Cu3Au-type MnNi3 by r²SCAN+rVV10 → unit cell volume (4 atoms) 44.20 Å³
monoclinic Gd2TaO5 [#14] by r2SCAN → conventional cell volume 400.3 Å³, number of formula units Z 4, volume per atom 12.51 Å³
rhombohedral ScZrN2 [#166] by r2SCAN → cell volume (hexagonal axes) 140.5 Å³, number of atoms in the cell 12
orthorhombic CsAuZnSe2 [#67] by HSE06 → unit cell volume 601.8 Å³, number of formula units Z 4, volume per atom 30.09 Å³
trigonal V6CN2 [#149] by PBEsol → conventional cell volume 93.52 Å³, number of formula units Z 1, volume per atom 10.39 Å³
MgScNO [P4/mmm] by PBEsol → volume of the unit cell 41.94 Å³, number of atoms in the cell 4
tetragonal SrCr2C2 [#139] by optB88-vdW → cell volume (Z = 2) 141.0 Å³
hexagonal NaY6Zr2N9 [#187] by r2SCAN → volume of the unit cell 254.5 Å³, number of formula units Z 1
trigonal ScAgZnAsP [#156] by PBE → cell volume V (5 atoms) 94.85 Å³, volume per atom 18.97 Å³
monoclinic Ni2Cu4Al7Sn [#6] by MACE-MPA-0 (machine-learned potential) → unit cell volume (14 atoms) 203.9 Å³
monoclinic Ag2Sc2SSe3 [#5] by r2SCAN → unit cell volume 427.4 Å³, number of formula units Z 2
tetragonal AgLiCdSiS4 [#82] by PBEsol → conventional cell volume (16 atoms) 334.3 Å³
orthorhombic RbKAuP [#40] by HSE06 → conventional cell volume (Z = 4) 485.2 Å³
cubic Ba2P [#225] by r²SCAN+D3(BJ) → unit cell volume (12 atoms) 445.1 Å³, volume per atom 37.09 Å³
triclinic Cr(OH)3 [#1] by r²SCAN+rVV10 → cell volume (Z = 2) 109.1 Å³, volume per atom 7.790 Å³
hexagonal copper monoxide [#186] by SevenNet-0 (machine-learned potential) → unit cell volume 46.55 Å³, number of formula units Z 2
SnPbSeTe [R3m] by LDA → unit cell volume (hexagonal axes) 344.8 Å³, number of formula units Z 3
hexagonal FePb [#191] by PBEsol → volume of the conventional unit cell 114.9 Å³, number of formula units Z 3
Sc4TaTiCo6 [I4/mmm] by r2SCAN (remark: doubtful) → volume of the conventional unit cell 359.7 Å³, number of atoms in the cell 24
Ge3Sn3N8 [Pm] by r2SCAN → unit cell volume 201.9 Å³, number of atoms in the cell 14, volume per atom 14.42 Å³
YSc2Al2N5 [Immm] by SevenNet-l3i5+D3(BJ) (machine-learned potential) → volume of the unit cell 219.7 Å³, number of formula units Z 2
orthorhombic CrGa2Sb2 [#72] by PBEsol → cell volume (20 atoms) 401.3 Å³
monoclinic Y2O2(O2) [#12] by r2SCAN → unit cell volume (12 atoms) 154.4 Å³
rhombohedral ScTiP2 [#166] by LDA → cell volume V (hexagonal axes) 191.6 Å³, number of atoms in the cell 12, volume per atom 15.97 Å³